{"compound": "EuB6", "space_group": "Pm-3m", "method": "r2SCAN, at 300 K with vibrations", "unit cell volume [Å³]": 72.59, "number of atoms in the cell": 7}
{"compound": "SnSeTe", "space_group": "P-3m1, No. 164", "method": "r2SCAN+D3(BJ)", "volume of the unit cell [Å³]": 173.2, "number of formula units Z": 2}
{"compound": "gamma-indium monoselenide", "method": "r2SCAN+D3(BJ)", "unit cell volume (hexagonal axes, 12 atoms) [Å³]": 354.8}
{"compound": "GaB4As5", "space_group": "Cm, No. 8", "method": "DFT-r2SCAN", "unit cell volume [Å³]": 305.1, "number of formula units Z": 2, "volume per atom [Å³]": 15.26}